CaMn2C2 (space group I4/mmm); DFT (r2SCAN); quadrupole coupling size (Mn): 47.3 MHz; highest NQR line (Mn): 14.2 MHz; field gradient Vzz (C): 0.91 ×10²¹ V/m²; field gradient's asymmetry (C): 0.00
Zr3Ti (space group P63/mmc); DFT (r2SCAN); quadrupole coupling size (Ti): 10.2 MHz; highest NQR line (Ti): 2.20 MHz